First-principles data

* Ca4SiAs in P4/mmm: r²SCAN+rVV10 net magnetization 0.00 μB/atom
* orthorhombic Fe11Si in Cmmm, no. 65, at 6 GPa: PBEsol net magnetization 1.87 μB/atom